DFT results

| Compound | Symmetry | Functional | Remark | Result |
|---|---|---|---|---|
| Zr2TaB6 | P6/mmm, no. 191 | r²SCAN | - | magnetic moment per formula unit 0.00 μB |
| MgVO2 | C2/m | mBJ | - | magnetic moment per formula unit 0.00 μB |
| LiCa2Si3 | P6/mmm | GGA-PBEsol | - | total magnetic moment 0.00 μB/formula unit |
| ilmenite NaBiO3 | R-3, no. 148 | optB86b-vdW | - | total magnetic moment per formula unit 0.00 μB |
| ScAlP | P4/nmm | r2SCAN+rVV10 | - | total magnetic moment 0.00 μB per formula unit |
| CoNiCu2 | P-6m2, no. 187 | r²SCAN | the magnetic order is undecided | net moment 2.11 μB/formula unit |
| CaFe4Sb12 skutterudite | - | BEEF-vdW | - | total magnetic moment 1.98 μB/formula unit |
| CoFe3Ni4 | P4/mmm, no. 123 | SCAN+rVV10 | - | magnetic moment 13.17 μB/formula unit |
| Pu2SbP | P4/mmm, no. 123 | r²SCAN | another spin order may be lower | total magnetic moment 10.00 μB per formula unit |
| Na2CuAs | Cmcm | GGA-PBE | - | net magnetic moment per f.u. 0.00 μ_B |
| CoNiO2 | R-3m, no. 166 | PBE+U | - | net magnetic moment 1.0 μB per formula unit |
| Ca2MnSbO6 | P-1 | r2SCAN+U | - | magnetic moment 4.0 μB/formula unit |
| Zn3P2S8 | I-4m2, no. 119 | r²SCAN | - | net magnetic moment per f.u. 0.00 μ_B |
| Sr2PdTl3 | Cm, no. 8 | r²SCAN | - | magnetic moment 0.00 μB/formula unit |
| TlLu3Sc4O12 | Pm | HSE | - | magnetic moment 0.00 μB/formula unit |
| Zn2MnSnO6 | P2221 | r2SCAN+U+rVV10 | - | magnetic moment 0.00 μB per formula unit |
| NiAl2Cr3S8 | R3m | r²SCAN | - | net magnetic moment 0.00 μB per formula unit |
| Cs4CoTiO6 | C2/m | r2SCAN+U | - | magnetic moment 0.00 μB/formula unit |
| CoCO3 | R-3c, no. 167 | HSE | - | net magnetic moment per f.u. 0.00 μ_B |
| Zn3Pt6CoNi2 | C2/m, no. 12 | PBEsol+SOC | doubtful; another spin order may be lower | magnetic moment 3.53 μB per formula unit |
| InGaS2 | R3m, no. 160 | r2SCAN+rVV10 | - | magnetic moment 0.00 μB/formula unit |
| Sr2NiH4 | P213 | r²SCAN | - | net moment per formula unit 0.00 μB |
| orthorhombic FeSe2 | - | LAK | in its own antiferromagnetic order | net magnetic moment 0.00 μB/formula unit |
| ilmenite-type ZnMnO3 | - | r2SCAN+U+rVV10 | - | net moment per formula unit 3.0 μB |
| spinel CdAl2O4 | Fd-3m | r²SCAN | - | magnetic moment 0.00 μB per formula unit |
| Cu2ZrO4 | P2, no. 3 | r²SCAN | - | net magnetic moment 0.00 μB per formula unit |
| ScGaO2 | R3m, no. 160 | HSE06+D3 | - | total magnetic moment per formula unit 0.00 μB |
| PdInTe4 | C2/c | r2SCAN+rVV10 | - | total spin moment 0.00 μB/formula unit |
| LiMnN | R-3m, no. 166 | r²SCAN | - | magnetic moment per formula unit 0.00 μB |
| NaPt2Si2 | I4/mmm, no. 139 | r²SCAN | - | magnetic moment per formula unit 0.00 μB |
| FeRuAl4 | F222, no. 22 | r²SCAN | - | magnetic moment 0.00 μB per formula unit |
| lacunar spinel AlV4S8 | F-43m, no. 216 | GGA-PBE | - | magnetic moment 5.00 μB per formula unit |